DFT results

* AlHf4N3 (P63/mmc): DFT (r2SCAN) minimum over directions of the r2SCAN phonon-limited resistivity ρ at 300 K 43.20 uOhm cm